Q: What does PBEsol give for Al2Co4WTa (P4/mmm, tetragonal)?
A: The crystal density is 10.84 g cm⁻³, the mean nearest-neighbour distance is 2.525 Å, the a-axis length is 4.128 Å, the cell length c is 5.884 Å and the mean distance between the tungsten site and the 8 closest atoms is 2.516 Å.